## ZnBe₁₅O₁₆ (P3m1)
r²SCAN results
unit-cell volume (32 atoms): 227.8 Å³
volume per atom: 7.120 Å³

## Co₂VTe₃ (P2₁/m)
r2SCAN+rVV10 results
unit-cell volume (12 atoms): 267.1 Å³

## orthorhombic strontium stannate (Pnma)
r²SCAN results
unit-cell volume: 265.2 Å³
number of atoms in the cell: 20

## titanium dioxide (TiO₂) (P6₂22)
GGA-PBEsol results
unit-cell volume: 177.4 Å³
number of atoms in the cell: 9
volume per atom: 19.71 Å³

## LiAlTeSe (Pna2₁)
HSE06+D3 results
unit-cell volume (Z = 4): 399.0 Å³

## Nb₃Te₄ (P6₃/m)
r2SCAN+rVV10 results
unit-cell volume: 364.1 Å³
number of formula units Z: 2

## TaAsO₅ (P4/n)
GGA-PBEsol results
unit-cell volume: 174.2 Å³
number of formula units Z: 2

## Ti2Ag (I4/mmm)
BEEF-vdW results
unit-cell volume: 105.4 Å³
number of formula units Z: 2

## Be₂SiC₂ (P4₂/nmc)
r2SCAN+rVV10 results
unit-cell volume: 81.80 Å³
number of atoms in the cell: 10

## pilsenite (Bi₄Te₃)
GGA-PBE results
unit-cell volume (hexagonal axes, 21 atoms): 765.5 Å³

## Fe₂Pd₆CuAg (Cm)
EAM (force field) results
unit-cell volume: 282.6 Å³
number of atoms in the cell: 20
volume per atom: 14.13 Å³

## KAgZnBr4 (P21/m)
r2SCAN+rVV10 results
unit-cell volume (Z = 2): 403.5 Å³